With r²SCAN+rVV10, we obtain for MnCrTe2Cl (Pnma) a total magnetic moment of 0.00 μB/formula unit.

With r2SCAN, we obtain for Cu13Fe2Ge2S16 (P-43m) a magnetic moment of 5.04 μB per formula unit.

Calculations on K2Na4Be2O5 (P42/mnm) with r2SCAN yield a magnetic moment of 0.00 μB per formula unit.

With vdW-DF3-opt2, we obtain for BaPb2As2 (R-3m) a magnetic moment of 0.00 μB per formula unit.

With r²SCAN+rVV10, we obtain for Ca3PbTi4O12 (Pm) a net moment m per formula unit of 0.00 μ_B.

Calculations on CoFeF6 (P-1) with r²SCAN+U yield a net moment m per formula unit of 0.33 μ_B.

Calculations on NaLiW4O12 (Amm2) with r2SCAN yield a total magnetic moment of 0.00 μB per formula unit.

Calculations on Bi2GeS5 (R-3m) with r²SCAN+rVV10 yield a total spin moment per formula unit of 0.00 μB.

Calculations on ErOF (R-3m) with r2SCAN (remark: 4f moments left out) yield a total spin moment of 0.00 μB per formula unit.

Calculations on BaMg5Al2 (Immm) with r2SCAN yield a magnetic moment of 0.00 μB/formula unit.

Calculations on LiEuBi (Pnma) with r2SCAN yield a magnetic moment per formula unit of 7.00 μB.

With r2SCAN, we obtain for EuBaHfTiO6 (F-43m) (remark: another spin order may be lower) a net moment of 7.0 μB/formula unit.

With PBEsol, we obtain for CoRh (P-6m2) a total magnetic moment of 2.42 μB/formula unit.

With r2SCAN, we obtain for TmSc4Ag5 (P4/mmm) (remark: 4f moments left out) a net moment m per formula unit of 0.00 μ_B.

With r²SCAN+rVV10, we obtain for Tl2SeO3 (Cm) a magnetic moment of 0.00 μB/formula unit.

With HSE06, we obtain for VMo2O6 (P42/mnm) a magnetic moment per formula unit of 0.00 μB.

Calculations on In15RhTe8S16 (Cm) with HSEsol yield a total magnetic moment of 2.0 μB/formula unit.

Calculations on BiFeO4 (P2/c) with r²SCAN+U yield a net moment m per formula unit of 0.00 μ_B.

With HSE06, we obtain for NaBa2O (Cmme) a net moment per formula unit of 0.00 μB.

Calculations on Pd3Te2 (R32) with r2SCAN yield a total magnetic moment of 0.00 μB per formula unit.

With optB86b-vdW, we obtain for rutile MnO2 (remark: not the ground state) a net magnetic moment of 3.00 μB/formula unit.

Calculations on CaZn2O3 (Immm) with r2SCAN yield a net moment m per formula unit of 0.00 μ_B.

With r²SCAN+rVV10, we obtain for CaBi4S7 (Cm) a net moment of 0.00 μB/formula unit.

Calculations on Ti9Si5Te2 (P21/c) with r2SCAN yield a net magnetic moment of 0.00 μB/formula unit.